DFT results

## Ca$_5$In$_2$Sn in I4/mcm, #140
r2SCAN meta-GGA results
formation energy from the elements: -0.55 eV per atom

## OTa$_6$ in C2/m, #12
r2SCAN meta-GGA results
formation energy from the elements: -0.62 eV per atom